Calculated properties

We ran r2SCAN meta-GGA on Bi2Ag2Ba2Se5S (Pm) and found that its formation energy is -1.03 eV per atom.
When OsCoYGe2 (I-4m2) is calculated with AM05, the formation energy is -0.52 eV per atom.
When CeNiB4 (I4/mmm) is calculated with r2SCAN+rVV10, the formation energy is -0.62 eV per atom.
When Ta2Ru2VN5 (P-6m2) is calculated with GGA-PBEsol, the formation energy is -0.46 eV per atom.
Experiment gives SnSe2 (P-3m1) a formation enthalpy of -121.34 kJ/mol, or -0.41919 eV/atom. We ran optB86b-vdW on 4H-SnSe2 (P63mc) and found that its formation energy is -0.34 eV per atom.
We ran rSCAN on ZnPdRhMg (F-43m) and found that its formation energy is -0.61 eV per atom.
We ran r2SCAN+rVV10 on UGd3O4Br4 (Amm2) and found that its formation energy is -3.09 eV per atom.
We ran r2SCAN meta-GGA on Al5PdNi4 (P4/mmm) and found that its formation energy is -0.71 eV per atom.